compound; space group; system; method; result
trigonal Cu2TiP2; P-3m1, trigonal; -; r²SCAN; "Ti 3d projected DOS at the Fermi level (states/eV per Ti atom) 0.59; Cu 3d projected DOS at the Fermi level (states/eV per Cu atom) 0.045; P 3p projected DOS at the Fermi level (states/eV per P atom) 0.068"
orthorhombic Cu3PSe4(1 1 0); Pmn2_1, orthorhombic; top layer CuSe, then CuSe and Cu, from the bulk band edges; r²SCAN; valence band maximum below the vacuum level 4.65 eV